Calculated properties

r2SCAN gives Sc3Pd2Mg3Si (space group P-62m) a formation energy per atom of -0.54 eV per atom. PBEsol predicts that PdLuLiGe (space group F4̄3m) has a formation energy per atom of -0.74 eV per atom. r²SCAN+U predicts that TiFe₂Li₂O₅ (space group P1) has a formation energy per atom of -2.26 eV per atom. PBEsol predicts that Fe₄VMg (space group F4̄3m) (remark: doubtful) has a formation energy per atom of -0.02 eV per atom. r2SCAN predicts that AgAl2AsSe2 (space group I-4m2) has a formation energy per atom of -0.68 eV per atom. r2SCAN predicts that Al₂Mg₂B₆O (space group R3̄m) has a formation energy per atom of -0.64 eV per atom. r2SCAN gives RhIrO4 (space group Cmmm) a formation energy per atom of -0.98 eV per atom. r2SCAN predicts that GdLiCl₂ (space group P6₃/mmc) has a formation energy per atom of -1.79 eV per atom. LDA gives PbCa₂Cl₆ (space group P3̄1m) a formation energy per atom of -2.16 eV per atom. TM predicts that Ni₆SiSb (space group P4/mmm) has a formation energy per atom of -0.38 eV per atom. LDA gives NbSe₂Cl₂ (space group C2/m) (remark: doubtful: it includes the strain energy of another functional's geometry) a formation energy per atom of -1.06 eV per atom. HSE06 gives ZrMo5 (space group Cmmm) a formation energy per atom of 0.00 eV per atom. r2SCAN predicts that HfIn₂O₅ (space group C2/c) has a formation energy per atom of -2.50 eV per atom. r2SCAN gives Ti₆SiC₄ (space group P6₃/mmc) a formation energy per atom of -0.89 eV per atom. WC predicts that Si3Bi4 (space group P-43m) has a formation energy per atom of 0.31 eV per atom. r2SCAN predicts that Ga₂CoNb (space group P4/mmm) has a formation energy per atom of -0.26 eV per atom. mBEEF predicts that Al₃InNSb₃ (space group R3m) has a formation energy per atom of -0.17 eV per atom. HSE06 gives In₃P₂O₈ (space group I4̄3d) a formation energy per atom of -1.97 eV per atom. r2SCAN gives Sc₂Sr₂O₅ (space group Pmma) a formation energy per atom of -3.41 eV per atom. rVV10 predicts that MgMn2O8 (space group P-3m1) has a formation energy per atom of -1.65 eV per atom. PBEsol predicts that Pd₅Y₂Ge₂ (space group P4/mmm) has a formation energy per atom of -0.88 eV per atom. revPBE+D3 gives NaCl-type strontium monosulfide a formation energy per atom of -2.30 eV per atom. When it is measured, the formation enthalpy is -473 kJ/mol (298 K). r²SCAN+rVV10 gives Ge₇As₇P₂₄ (space group P1̄) a formation energy per atom of 0.00 eV per atom. r²SCAN+rVV10 gives PdH₂S₄O₁₄ (space group P2₁/c) a formation energy per atom of -1.18 eV per atom. r2SCAN gives Hf5AlRh4 (space group P4/mmm) a formation energy per atom of -0.77 eV per atom. r2SCAN predicts that OsMgF₆ (space group R3̄) has a formation energy per atom of -2.60 eV per atom. MS0 predicts that Rh3AuAl4 (space group P4/mmm) (remark: doubtful: it includes the strain energy of another functional's geometry) has a formation energy per atom of -1.04 eV per atom. PBEsol gives Bi₂Ca₂Sr₂S (space group I4/mmm) a formation energy per atom of -1.30 eV per atom. OFR2 gives pyrite-type RuS2 (space group Pa-3) a formation energy per atom of -0.67 eV per atom. Measurements on it find a formation enthalpy of -48.1 kcal/mol (298 K). r2SCAN gives ScNiC2 (space group Amm2) a formation energy per atom of -0.39 eV per atom. r2SCAN predicts that FeCu₃Na₄O₈ (space group R3̄m) has a formation energy per atom of -1.26 eV per atom. r²SCAN+rVV10 predicts that Rh₃W (space group P6₃/mmc) has a formation energy per atom of -0.27 eV per atom.